{"compound": "BaSrCu2As4", "space_group": "Amm2", "method": "r²SCAN", "imaginary dielectric function ε2 (interband only) at 3 eV": 10, "imaginary dielectric function ε2 (interband only) at 5 eV": 7.8}
{"compound": "LaNi₂Cu", "space_group": "R3̄m", "method": "r²SCAN", "imaginary dielectric function ε2 (interband only) at 0.5 eV": 33, "imaginary dielectric function ε2 (interband only) at 0.75 eV": 39, "imaginary dielectric function ε2 (interband only) at 1 eV": 21, "imaginary dielectric function ε2 (interband only) at 1.25 eV": 28, "imaginary dielectric function ε2 (interband only) at 1.5 eV": 22, "imaginary dielectric function ε2 (interband only) at 2 eV": 17}
{"compound": "Sc₂MgC", "space_group": "R3̄m", "method": "r²SCAN", "imaginary dielectric function ε2 (interband only) at 3 eV": 6.3, "imaginary dielectric function ε2 (interband only) at 5 eV": 5.3}
{"compound": "ScRh6SiAs3", "space_group": "P-6m2", "method": "r²SCAN", "imaginary dielectric function ε2 (interband only) at 0.5 eV": 49, "imaginary dielectric function ε2 (interband only) at 0.75 eV": 34, "imaginary dielectric function ε2 (interband only) at 1 eV": 20, "imaginary dielectric function ε2 (interband only) at 1.25 eV": 24, "imaginary dielectric function ε2 (interband only) at 1.5 eV": 24, "imaginary dielectric function ε2 (interband only) at 2 eV": 22}
{"compound": "NaPt3O4", "space_group": "Pm-3n", "method": "r²SCAN", "imaginary dielectric function ε2 (interband only) at 0.5 eV": 13, "imaginary dielectric function ε2 (interband only) at 0.75 eV": 6.0, "imaginary dielectric function ε2 (interband only) at 1 eV": 6.8, "imaginary dielectric function ε2 (interband only) at 1.25 eV": 6.9, "imaginary dielectric function ε2 (interband only) at 1.5 eV": 9.8, "imaginary dielectric function ε2 (interband only) at 2 eV": 6.4}
{"compound": "LaNi₄In", "space_group": "Cmmm", "method": "r²SCAN", "imaginary dielectric function ε2 (interband only) at 0.5 eV": 89, "imaginary dielectric function ε2 (interband only) at 0.75 eV": 62, "imaginary dielectric function ε2 (interband only) at 1 eV": 43, "imaginary dielectric function ε2 (interband only) at 1.25 eV": 35, "imaginary dielectric function ε2 (interband only) at 1.5 eV": 25, "imaginary dielectric function ε2 (interband only) at 2 eV": 20}
{"compound": "Ag₃As", "space_group": "Pm3̄m", "method": "r²SCAN", "imaginary dielectric function ε2 (interband only) at 3 eV": 11, "imaginary dielectric function ε2 (interband only) at 5 eV": 5.7}
{"compound": "Ca₃MgCu", "space_group": "P2₁/m", "method": "r²SCAN", "imaginary dielectric function ε2 (interband only) at 3 eV": 2.4, "imaginary dielectric function ε2 (interband only) at 5 eV": 2.9}
{"compound": "Hf₄TlInC₂", "space_group": "P6̄m2", "method": "r²SCAN", "imaginary dielectric function ε2 (interband only) at 0.5 eV": 18, "imaginary dielectric function ε2 (interband only) at 0.75 eV": 19, "imaginary dielectric function ε2 (interband only) at 1 eV": 24, "imaginary dielectric function ε2 (interband only) at 1.25 eV": 25, "imaginary dielectric function ε2 (interband only) at 1.5 eV": 17, "imaginary dielectric function ε2 (interband only) at 2 eV": 19}
{"compound": "Zr₆IrAl₂", "space_group": "P6̄2m", "method": "r²SCAN", "imaginary dielectric function ε2 (interband only) at 3 eV": 14, "imaginary dielectric function ε2 (interband only) at 5 eV": 9.5}
{"compound": "Mg₄Pd₂AgAu", "space_group": "R3̄m", "method": "r²SCAN", "imaginary dielectric function ε2 (interband only) at 3 eV": 6.0, "imaginary dielectric function ε2 (interband only) at 5 eV": 2.8}
{"compound": "Ag2Au2Sb", "space_group": "P4/mbm", "method": "r²SCAN", "imaginary dielectric function ε2 (interband only) at 0.5 eV": 110, "imaginary dielectric function ε2 (interband only) at 0.75 eV": 34, "imaginary dielectric function ε2 (interband only) at 1 eV": 22, "imaginary dielectric function ε2 (interband only) at 1.25 eV": 23, "imaginary dielectric function ε2 (interband only) at 1.5 eV": 20, "imaginary dielectric function ε2 (interband only) at 2 eV": 17}